Task: estimate the r²SCAN result for Y₃Cu₈Al₃ [Immm].
Answer: nearest neighbours (Cu–Al) 2.46 Å, nearest neighbours (Cu–Cu) 2.46 Å and nearest neighbours (Y–Cu) 2.91 Å

Q: What does r²SCAN give for Co₄B₃ [C2/c] (remark: metallic, and in good metals electrons carry most of the heat)?
A: The bulk over shear modulus is 1.98, the longitudinal sound speed is 7.52 km/s, the transverse sound speed is 4.13 km/s, the mean sound speed is 4.61 km/s, the Debye temperature is 679 K and the minimum lattice thermal conductivity is 2.2 W/(m K).